DFT results

At the r²SCAN + spin-orbit coupling level, Na2TiO3 (#15) shows a valence-band spin splitting of 0.00 meV, a spin-splitting parameter α of the valence band of 0.00 eV Å, a CB spin splitting of 0.00 meV and a conduction-band spin-splitting constant α of 0.00 eV Å.
At the r²SCAN + spin-orbit coupling level, RbGaP4O12 (#12) shows a valence-band spin splitting of 0.00 meV, a spin-splitting parameter α of the valence band of 0.00 eV Å, a CB spin splitting of 0.00 meV and a conduction-band spin-splitting constant α of 0.00 eV Å.
According to r²SCAN + spin-orbit coupling, Ag2SnGeSe4 (#31) has a valence-band spin splitting of 7 meV, a spin-splitting parameter α of the valence band of 0.09 eV Å and a CB spin splitting of 34 meV.
According to r²SCAN + spin-orbit coupling, Ag3SF (#12) has a valence-band spin splitting of 0.00 meV, a spin-splitting parameter α of the valence band of 0.00 eV Å, a CB spin splitting of 0.00 meV and a conduction-band spin-splitting constant α of 0.00 eV Å.